Simulation summary

* PbCdSe2 (#166): PET-OMAD-S (machine-learned potential) lowest q = 0 optical phonon frequency ν_opt (minus sign if imaginary) 62.76 1/cm, mean linear expansion coefficient α at 300 K 21.04 ppm/K, macroscopic Grüneisen parameter at 300 K 2.258, constant-pressure heat capacity at 300 K 102.16 J/(mol K), 298.15 K entropy 192.44 J/(mol K)
* Na11Te4F3 (#119): PBEsol, harmonic edge ratio ν_high/ν_low of the lowest-frequency vibrational band gap calculated with PBEsol (1 if no gap opens) 1, ZPE (PBEsol) 27.0 meV/atom, harmonic lattice entropy at 298 K from PBEsol phonons 671 J/(mol K)
* RbLiAl2Se4 (#9): a learned potential, harmonic, at constant volume, on a structure that the potential relaxed and DFT didn't harmonic heat capacity at 298 K by a learned potential 180.8 J/(mol K)
* Ag (Fm-3m): PBE mean linear expansion coefficient α at 300 K 21.02 ppm/K, macroscopic Grüneisen parameter at 300 K 2.511, constant-pressure heat capacity at 300 K 25.74 J/(mol K), 298.15 K entropy 44.26 J/(mol K); vs expt.: linear thermal expansion coefficient = 19.7 10⁻⁶/K (fcc (A1), 273 to 373 K), Grüneisen parameter = 2.4 (300 K, nominal value), heat capacity = 25.3 J/(mol K) (bulk), standard entropy = 42.6 J/(mol K) (fcc, 298 K)
* TlCu3Te3 (#69): a learned potential, quasi-harmonic to first order, at constant pressure, on a structure that the potential relaxed and DFT didn't molar heat capacity Cp at 300 K using a machine-learning force field 172.2 J/(mol K)
* β-MoB2 (R-3m): PBEsol with the coupling to phonons γ 3.06 mJ/(mol K²); vs expt.: MoB2 (phase not stated): Sommerfeld coefficient = 3.39 mJ/(mol K²)
* BaIn2Pb2 (#139), element: Ba: PBEsol, harmonic edge ratio ν_high/ν_low of the lowest-frequency vibrational band gap calculated with PBEsol (1 if no gap opens) 1.38, ZPE (PBEsol) 13.5 meV/atom, harmonic lattice entropy at 298 K from PBEsol phonons 277.0 J/(mol K), harmonic lattice specific heat at 298 K computed with the PBEsol functional 123.0 J/(mol K), PBEsol barium phonon band center 48 1/cm, PBEsol rms displacement of Ba along one axis at 298 K 0.184 Å
* LaRe6Ge2 (#123), element: Ge: a learned potential, harmonic, on a structure that the potential relaxed and DFT didn't upper edge divided by lower edge of the lowest-frequency gap in the phonon spectrum computed with a machine-learning force field (1 without a gap) 1.05, vibrational zero-point energy calculated with a machine learning force field 28.0 meV/atom, vibrational entropy at 298 K from a machine-learning potential 319.5 J/(mol K), Ge phonon band center (MLIP) 209 1/cm, rms displacement of Ge along one axis at 298 K from a machine-learned potential 0.062 Å
* Li2MgF4 (#12): a learned potential, harmonic, at constant volume, on a structure that the potential relaxed and DFT didn't harmonic heat capacity at 298 K by a learned potential 136.5 J/(mol K)
* InBN2 (#115): PBEsol mean linear expansion coefficient α at 300 K 5.488 ppm/K, macroscopic Grüneisen parameter at 300 K 1.330, constant-pressure heat capacity at 300 K 64.80 J/(mol K), 298.15 K entropy 55.12 J/(mol K)
* LaAcAg2As4 (#8): PET-MAD, harmonic (on a structure that the potential relaxed and DFT didn't) upper edge divided by lower edge of the lowest-frequency gap in the phonon spectrum computed with a machine-learning force field (1 without a gap) 1, vibrational zero-point energy calculated with a machine learning force field 20.3 meV/atom, vibrational entropy at 298 K from a machine-learning potential 344.0 J/(mol K), harmonic heat capacity at 298 K by a learned potential 194.4 J/(mol K)
* MgZr (#221): a learned potential, harmonic, at constant volume, on a structure that the potential relaxed and DFT didn't harmonic heat capacity at 298 K by a learned potential 46.2 J/(mol K)